compound	symmetry	case	method	result
K3Y2NpTe6	C2/m, monoclinic	-	r2SCAN+rVV10 shifted to the HSE06 gap	refractive index at 589 nm normal to the ab plane 2.46; RI at 589 nm (along b) 2.72; refractive index at 589 nm for light polarized along a 2.88
SrHg2Ga2	P4/nmm, tetragonal	-	GGA-PBEsol	atomic volume 23 Å³ per atom
lanthanum hexaboride (111) on top of MgMoN2 (0001)	-	-	r2SCAN+rVV10	closest atomic contact across the interface 2.28 Å; interfacial dipole shift 0.486 eV
C12H14N2O3S	P-1, triclinic	-	r2SCAN+rVV10	bulk modulus B 13 GPa
BaLaZn10	Pmmm	-	r²SCAN	hyperbolic spectral bandwidth Δ(ħω) 0.00 eV; average imaginary part of the interband relative permittivity (800–2500 nm) 40
TiNbGa6	P4/mmm, tetragonal	-	r²SCAN	bare Drude plasma energy 3.19 eV; minimum principal-axis bare plasma energy ħω_p,min 2.98 eV; lowest plasmon frequency 15.77 eV; solar absorptivity of the opaque material 47 %; luminous transmittance T_lum for a 10 nm thin film 16 %; hyperbolic spectral bandwidth Δ(ħω) 0.00 eV
FeB-type titanium monosilicide	-	-	MGGAC	density of states within about 0.4 eV of the Fermi energy 0.359 states/eV per atom
Ti4P3	I-43d, cubic	(100)-oriented surface, top layer P, then 2 Ti and, on the other side, top layer 2 Ti, then 2 P	r²SCAN	average surface energy 1.62 J/m2; tensile surface stress averaged over both faces and all in-plane directions 1.4 N/m